Computed values

Task: estimate the r²SCAN shifted to the HSE06 gap result for KNa₃Pa₂S₆ in C2/m.
Answer: refractive index at 589 nm (at 22° from c) 2.15, refractive index at 589 nm (at 27° from b) 2.38 and refractive index at 589 nm (at 42° from a) 2.48

Task: estimate the HSE result for BaSbAsO6 in P312 (at 4 GPa).
Answer: lowest optical phonon at the zone centre (negative if imaginary) 103.2 cm⁻¹